Calculated properties

Calculations on BaZnBi2 in I4/mmm with HSE06+SOC yield an undoped thermopower at room temperature with ∇T along a of 43 uV/K, an undoped thermopower at 600 K with ∇T along a of 19 uV/K, an undoped thermopower at 900 K with ∇T along a of -5 uV/K, an undoped thermopower at room temperature with ∇T along c of -58 uV/K, an undoped thermopower at 600 K with ∇T along c of -50 uV/K and an undoped thermopower at 900 K with ∇T along c of -22 uV/K. With r²SCAN, we obtain for GaNi3Ge2(20-21) in P6/mmm (no spin) a WF of 4.8 eV. With r²SCAN, we obtain for Ti2TaPd in P4/mmm a L* value of 81, an a* value of 1, a colour coordinate b* of 9 and a chroma C* of 9. Calculations on Cu2MgSc2 in P4/mbm with r²SCAN yield a R(450 nm) of 52 %, a R(550 nm) of 57 %, a R(633 nm) of 58 % and a R(650 nm) of 58 %. Calculations on Pb3InLa6 in Pmm2 with PBEsol yield a softest optical mode frequency at q = 0 (negative if unstable) of 19.02 cm⁻¹. Calculations on V on Nb's site in sulvanite Cu3NbTe4 in P-43m (in the growth that favours it most) with r²SCAN+rVV10 with HSE06 band edges yield a ΔEf(q = 0) with the Fermi energy at the VBM of 0.02 eV, a ΔEf(q = -1) with the Fermi energy at the VBM of 1.34 eV and a ΔEf(q = -2) with the Fermi energy at the VBM of 2.97 eV. With r²SCAN, we obtain for potassium pentazolate (KN5) in Pnma an average phonon frequency of the K atoms of 115 cm⁻¹ and an average phonon frequency of the N atoms of 679 cm⁻¹. With r²SCAN, we obtain for Sn2Zn4Y3 in C2/m a small-sphere absorption in water over the 400–700 nm range of 15 μm²/μm³ and a small-sphere absorption in water over the 700–1350 nm range of 5.2 μm²/μm³. Calculations on RhRuV2 in C2/m with r²SCAN yield an average Bader volume of V of 9.5 Å^3, an average Bader volume of Ru of 17.4 Å^3 and an average Bader volume of Rh of 17.5 Å^3. Calculations on CuGdO3 in Pnma with r²SCAN yield an average Bader volume of Gd of 13.7 Å^3, an average Bader volume of Cu of 8.3 Å^3 and an average Bader volume of O of 12.0 Å^3. Calculations on TiCrAgSe4 in Ima2 with HSE06 yield a computed lowest direct bandgap of 0.57 eV. With r²SCAN+U, we obtain for Co7O12As2 in Imma a net magnetic moment μ of 0.0 μB/atom. Measurements on TiS2 (P-3m1) find an electronic permittivity of 13.7 (in the basal plane, infrared reflectivity) and a refractive index of 3.7. Calculations on titanium disulfide (TiS2) in P63/mmc with HSE06 yield an electronic contribution to the dielectric constant of 10.5, a refractive index of 3.24, a birefringence δ of 1.462, a R (below Eg) of 0.279 and an electronic contribution to the polarizability of 11.5 Å³ per formula unit. Calculations on chalcopyrite silver aluminum sulfide in I-42d (-1.2% biaxial strain in the (001) plane) with r²SCAN yield a softest optical mode frequency at q = 0 (negative if unstable) of 35.86 cm⁻¹, a direction-averaged lattice contribution to the thermal conductivity at room temperature of 1.314 W/(m K), an in-plane (⊥ c) lattice thermal conductivity at room temperature of 1.356 W/(m K), a κL,c(300 K) of 1.231 W/(m K) and an orientation-averaged phonon thermal conductivity at room temperature for isotopically pure material of 1.320 W/(m K). With PBEsol, we obtain for Au6Pd2SrBa7 in Fmm2 a volume of 31 A^3/atom. With r²SCAN+rVV10, we obtain for Nd2GeCl2 in P-3m1 a Nd 5d electron count per atom (filled states) of 1.9, a Ge 4s electron count per atom (filled states) of 1.4, a centroid of the occupied Ge 4s PDOS (E_VBM = 0) of -7.43 eV, a Ge 4p electron count per atom (filled states) of 3.2, a centroid of the occupied Ge 4p PDOS (E_VBM = 0) of -1.06 eV and a Cl 3p electron count per atom (filled states) of 5.4. Calculations on In2Rh3Y3 in P63/mcm with HSE06 yield a DOS near EF (about ±0.4 eV) of 0.510 states/eV per atom. With r²SCAN+rVV10, we obtain for AlInNa2S4 in I-4 a nearest-neighbour Al–S distance of 2.25 angstrom, a nearest-neighbour In–S distance of 2.46 angstrom and a nearest-neighbour Na–S distance of 2.74 angstrom. With r²SCAN, we obtain for Sn2In4Sr3 in C2/m a R(450 nm) of 60 %, a R(550 nm) of 58 %, a R(633 nm) of 56 % and a R(650 nm) of 56 %. Calculations on Ba5Ag3 in I4/mcm with r²SCAN yield a mean net atomic charge of Ba from Bader analysis of 0.89 e and a mean net atomic charge of Ag from Bader analysis of -1.48 e. Calculations on OsEu2H6 in Fm-3m with r²SCAN yield an E above hull of 0.0 meV per atom, a cohesive energy of the solid of 3.61 eV/atom, a density of 7.87 g/cc and a ΔEf with SOC of -0.667 eV/atom. Calculations on p-type conduction in Ti3Ba4O10 in Fmm2 with r²SCAN+SOC yield a Seebeck coefficient S at room temperature and doping concentration 1e+18 cm⁻³ of 773 uV/K, a Seebeck coefficient S at room temperature and doping concentration 1e+19 cm⁻³ of 575 uV/K, a Seebeck coefficient S at room temperature and doping concentration 1e+20 cm⁻³ of 376 uV/K and a Seebeck coefficient S at room temperature and doping concentration 1e+21 cm⁻³ of 174 uV/K. With RPA@r²SCAN, we obtain for AsTe2 in R-3m a formation energy per atom of 0.1 eV/atom. With r²SCAN+rVV10, we obtain for the 121Sb Mössbauer resonance in Bi3SbS6 in Cmc21 a Sb IS vs. InSb of -6.30 mm/s, a quadrupolar coupling constant at the Sb nucleus of 6.27 mm/s, an electric field gradient Vzz at Sb of -14.3 ×10²¹ V/m² and an asymmetry parameter η of the Sb EFG tensor of 0.29.